crystal & symmetry & case & method & remark & result \\
\hline
zincblende aluminum arsenide & - & tantalum hopping between interstitial positions, charge state +2, unpaired electrons: 3 & DFT-HSE06 & If the spin changes on the way, to 1 unpaired electrons, the barrier in r2SCAN could be as low as 2.27 eV; If the spin changes on the way, to 1 unpaired electrons, the barrier in HSE06 could be as low as 2.34 eV & energy barrier for migration in three dimensions 2.54 eV \\
Al2O3 & R-3c & Zn migration by the vacancy mechanism, corundum, on Al's site, paired with a vacancy of Al, charge -4 & DFT-HSE06 & The guest and the vacancy have formal charges of one sign, so they may repel, and be kept together only by the definition & ΔE$_{m}$ ([1 2 $\bar{1}$] direction) 2.38 eV; highest TS energy among impurity hops 1.96 eV \\